Computed values

Within r²SCAN+rVV10 with HSE06 band edges, an Al-on-Mg antisite defect in Al2 Mg1 Se4 (space group R-3m, rhombohedral) (in the growth limit that most favours this defect) (remark: further charges may be stable) is found to have a formation energy with Fermi level at valence band top (charge +1) of -1.45 eV.
Within r²SCAN+rVV10 with HSE06 band edges, P on Se's site in AsSe2 (space group C2) (site 4c at 0.03 0.28 0.93, in the growth that favours it most) is found to have a formation energy with Fermi level at valence band top (charge +1) of 0.68 eV and a formation energy with Fermi level at valence band top (charge -1) of 1.56 eV.